First-principles data

[PET-MAD-S 1.6 (machine-learned potential)] HfCs2F4Br2 (C2/m) (remark: doubtful: it relaxed to a cell whose proportions differ from the given one's by over 8%): shear modulus (Hill average) = 4.39 GPa, Young's modulus (Hill average) = 11.98 GPa, Poisson's ratio (Hill average) = 0.365, longitudinal speed of sound in a polycrystal = 2.116 km/s, transverse speed of sound in a polycrystal = 0.976 km/s, elastic Debye temperature = 108.8 K
[r²SCAN+rVV10] NbNa3Se4 (P-421c): electrons' distance to the next band at their edge = 0.06 eV, holes' least distance to the next band, among the states near their edge = 0.00 eV, hole mass in the lightest direction = 0.93 mₑ, hole mass in the heaviest direction = 0.96 mₑ, distance from the holes' edge to the other spin's = 0.00 eV, holes' distance to the next band at their edge = 0.00 eV
[HSE06] VMgO3 (Cmcm): free path beyond which half of the heat is carried at 300 K by the Boltzmann equation in HSE06 = 80.3 nm, share of the heat-carrying phonons' scattering that is by four-phonon collisions at 300 K by the Boltzmann equation in HSE06 = 19.8 %
[OFR2] tungsten mononitride (P63mc): density of states within about 0.4 eV of the Fermi level = 0.388 states/eV per atom
[r2SCAN] BiAgY2O6 (R3): elastic constant (C11) = 191 GPa, elastic constant (C12) = 113 GPa, elastic constant (C13) = 61.3 GPa, elastic constant (C33) = 110 GPa, elastic constant (C44) = 37.6 GPa, elastic constant (C14) = -1.1 GPa
[RPBE] Cd2GeAs4 (001) surface (Pnma) (remark: on (001), next to As and Cd): barrier to splitting gaseous H2 in RPBE = 1.18 eV, transition-state energy for splitting H2 in RPBE = 1.18 eV, energy of H2's fragments side by side in RPBE = 0.75 eV
[r2SCAN] InPd5Mg6 (Immm): colour CIELAB (L*) = 84, colour CIELAB (a*) = 6, colour CIELAB (b*) = 8, colour CIELAB (C*) = 10
[r2SCAN] ZnRh3Mg2Y3 (Amm2): unscreened plasma energy of free electrons = 3.51 eV, least unscreened plasma energy over polarisations = 3.27 eV, lowest plasmon = 12.51 eV, plasmonic quality −ε1/ε2 at 633 nm = 0.16, sunlight absorbed by an opaque piece = 38 %, daylight through a 10 nm film = 23 %
[r²SCAN+rVV10] NaBr(100) (Fm-3m) deposited on SiC(110) (F-43m): work of separation = 0.335 J/m², shortest distance across = 2.54 Å, interface dipole = -1.25 eV
[r2SCAN] Mg2YLa8 (C2/m): bulk modulus = 27 GPa
[r2SCAN] ScZrTi (Cmcm): nearest neighbours (Ti–Ti) = 2.60 Å, nearest neighbours (Zr–Ti) = 3.03 Å, nearest neighbours (Sc–Ti) = 3.04 Å
[PBEsol] InMg2CaO (P4/mmm): formation energy = -1.15 eV per atom
[r²SCAN+U] chromium(II) chloride (Pnnm): electron effective mass = 2.90 electron masses
[r2SCAN] a-Mo38W18Ni13Si31 (remark: a learned potential made the glass; this method failed its lab check): total thermal conductivity (100 K) = 1.76 W/(m K), total thermal conductivity (150 K) = 2.51 W/(m K), total thermal conductivity (200 K) = 3.22 W/(m K), total thermal conductivity (250 K) = 3.92 W/(m K), total thermal conductivity (400 K) = 6.02 W/(m K), total thermal conductivity (500 K) = 7.46 W/(m K)
[RPA+ on r²SCAN's orbitals] anatase titanium dioxide, C_i diffusion, 4+ charge state (remark: this method missed its lab check): migration barrier (in all three dimensions) = 1.41 eV
[LDA] Au2KRbSe2 (P-3m1): volume = 26.6 Å³ per atom